- Cu2HfAs2 (P-3m1): PBEsol unit-cell volume (5 atoms) 82.79 Å³
- YAlN2 (P3m1): PBEsol unit-cell volume (Z = 2) 112.0 Å³